Computed values

Task: estimate the DFT (PBEsol) result for TaNbCo6 [Pmm2] (remark: other calculations of this phase find no net moment).
Answer: magnetic moment 3.02 μB per formula unit

Task: estimate the r2SCAN+rVV10 result for ZrSe3 [Cmcm].
Answer: magnetic moment per formula unit 0.00 μB

Q: What does DFT (PBE) give for XA-type Fe₂CoSi?
A: The total spin moment is 5.0 μB per formula unit.

Q: What does r2SCAN+rVV10 give for PdF2-type MgF₂?
A: The magnetic moment is 0.00 μB per formula unit.